## tetragonal AgSrCl (space group P4/nmm, no. 129)
DFT-r2SCAN results
width of the clear window above the lowest plasmon: 0.49 eV
width of the hyperbolic range of photon energy: 1.84 eV
chroma C*: 10
lightness L*: 77
redness a*: -5
yellowness b*: 9

## trigonal IrHg3F6 (space group P-31m, no. 162)
DFT-r2SCAN results
width of the clear window above the lowest plasmon: 0.11 eV
width of the hyperbolic range of photon energy: 2.08 eV
chroma C*: 4
lightness L*: 83
redness a*: -1
yellowness b*: 4

## monoclinic Ti2O3F (space group C2/m, no. 12)
r2SCAN+rVV10 results
width of the clear window above the lowest plasmon: 1.41 eV
width of the hyperbolic range of photon energy: 0.93 eV
chroma C*: 35
lightness L*: 58
redness a*: 2
yellowness b*: 35

## orthorhombic Cu3Sr2O5 (space group Immm, no. 71)
DFT-r2SCAN results
width of the clear window above the lowest plasmon: 0.57 eV
width of the hyperbolic range of photon energy: 2.39 eV
chroma C*: 19
lightness L*: 66
redness a*: -6
yellowness b*: 18

## NaHgCl (space group P4/nmm)
r2SCAN+rVV10 results
width of the clear window above the lowest plasmon: 0.00 eV
width of the hyperbolic range of photon energy: 1.39 eV
chroma C*: 4
lightness L*: 73
redness a*: -4
yellowness b*: -2

## orthorhombic TaNCl (space group Pmmn, no. 59)
r2SCAN+rVV10 results
width of the clear window above the lowest plasmon: 0.64 eV
width of the hyperbolic range of photon energy: 2.70 eV
chroma C*: 3
lightness L*: 73
redness a*: -2
yellowness b*: 3

## orthorhombic In2CaTe3 (space group Immm, no. 71)
r2SCAN+rVV10 results
width of the clear window above the lowest plasmon: 0.06 eV
width of the hyperbolic range of photon energy: 0.21 eV
chroma C*: 2
lightness L*: 70
redness a*: -2
yellowness b*: 0.00

## hexagonal Mg3B2 (space group P6_3/mmc, no. 194)
DFT-r2SCAN results
width of the clear window above the lowest plasmon: 0.00 eV
least plasma energy over polarisations: 4.68 eV

## orthorhombic Nb2NaS4 (space group Pmm2, no. 25)
r2SCAN+rVV10 results
width of the clear window above the lowest plasmon: 1.01 eV
width of the hyperbolic range of photon energy: 0.58 eV
chroma C*: 7
lightness L*: 62
redness a*: -2
yellowness b*: -7

## Ba2Po5Te (space group P4/mmm)
DFT-r2SCAN results
width of the clear window above the lowest plasmon: 0.14 eV
width of the hyperbolic range of photon energy: 0.00 eV
chroma C*: 32
lightness L*: 90
redness a*: -4
yellowness b*: 31